DFT results

Y2MnC2 [Pnma] was studied in r2SCAN, where its volume per atom equals 15.6 A^3/atom. the orthorhombic ordered Hg$_{0.5}$Cd$_{0.5}$S(100) surface [Pna2$_{1}$, orthorhombic] (terminated by HgCdS$_{2}$ over HgCdS$_{2}$) was studied in r2SCAN+rVV10, where its specific surface energy equals 0.43 J/m^2. A neutral Sn-on-Au antisite defect (SnAu) (9-fold site) in tetragonal BaAu$_{2}$AlSn [P4/nmm, tetragonal] (supercell size: 30 atoms) was studied in r2SCAN (remark: doubtful: a label or description may not fit the structure that was computed), where its N(E) within ~0.4 eV of E$_{F}$ equals 0.466 states/eV per atom. Pt9CdIn2 [P-3m1] was studied in HSEsol+SOC, where its calculated band gap E$_{g}$ equals 0.00 eV.